Computed values

We ran rVV10 on rhombohedral diantimony tritelluride (+1.6% uniaxial strain along [1-100], other dimensions held) and found that its softest optical mode frequency at q = 0 (negative if unstable) is 42.60 cm⁻¹.